Simulation summary

According to DFT (r2SCAN), orthorhombic Fe2 Ge1 Pt5 (space group Pbam) has a net moment of 0.0 μB per atom.
At the DFT (r2SCAN) level, Cu2SF (space group Imma) shows a mean Bader charge (Cu) of 0.77 e, a mean Bader charge (S) of -0.76 e and a mean Bader charge (F) of -0.77 e.
At the r²SCAN+U level, triclinic Co3 La4 Mn1 O12 (space group P$\bar{1}$) shows a rms displacement at 298 K (Mn, a) of 0.054 Å, a rms displacement at 298 K (Mn, b) of 0.055 Å, a rms displacement at 298 K (Mn, c) of 0.056 Å, a rms displacement at 298 K (O, a) of 0.083 Å, a rms displacement at 298 K (O, b) of 0.089 Å and a rms displacement at 298 K (O, c) of 0.085 Å.
According to r²SCAN+rVV10, orthorhombic Pt1 Rb2 Te2 (space group Immm) has an electron density of states mass of 1.9 m_e, an effective density of conduction states at 300 K of 6.6e+19 per cm³, a distance to the next conduction band of 1.98 eV, a hole mass of 1.3 m_e, a hole density of states mass of 4.9 m_e and an effective density of valence states at 300 K of 2.7e+20 per cm³.
According to DFT (r2SCAN), ScFe3Si2 (space group P6/mmm) (remark: metallic, and in good metals electrons carry most of the heat) has a bulk over shear modulus of 1.44, a longitudinal sound speed of 7.25 km/s, a transverse sound speed of 4.36 km/s, a mean sound speed of 4.82 km/s, a Debye temperature of 604 K and a minimum lattice thermal conductivity of 1.6 W/(m K).
At the DFT (r2SCAN) level, the (10-11) surface of NaYPt6Au2B2 (space group P6/mmm) shows a surface energy of 1.4 J/m².
According to BLYP, orthorhombic copper metagermanate (space group Pmma) (remark: it relaxed far from the starting structure; in its own antiferromagnetic order) has a net moment of 0.0 μB per atom.
At the r²SCAN+rVV10 level, cubic Ba1 Bi12 Rh4 (space group Im$\bar{3}$) shows a nearest neighbours (Rh–Bi) of 2.73 Å and a nearest neighbours (Ba–Bi) of 3.66 Å.
At the r²SCAN with HSE06 band edges level, a Sb-for-Te substitution (Sb$_{\mathrm{Te}}$) in tetragonal scandium tellurate (Sc$_{2}$TeO$_{6}$) (space group P4$_{2}$/mnm) (under the most favorable growth conditions for the defect) (remark: further charges may be stable) shows a formation energy with Fermi level in mid gap of 0.38 eV.
At the r²SCAN+rVV10 level, monoclinic Br2 Cl2 Ir1 (space group P2/m) shows an energy of formation of -0.5 eV per atom.
According to DFT (r2SCAN), the 119Sn Mössbauer parameters of cubic La1 Li1 Pd1 Sn1 (space group F$\bar{4}$3m) has an isomer shift against CaSnO3 or SnO2 (Sn) of 1.70 mm/s and a quadrupole splitting (Sn) of 0.00 mm/s.
According to DFT (r2SCAN), the hexagonal La1 Ni2 Ru3 (11$\bar{2}$0) surface (space group P6/mmm) has a work function of 3.8 eV.